{"formula": "Zn3FeSe4", "sg": "Pmm2", "xc": "r2SCAN meta-GGA", "unit-cell volume [Å³]": 182.0, "number of atoms in the cell": 8}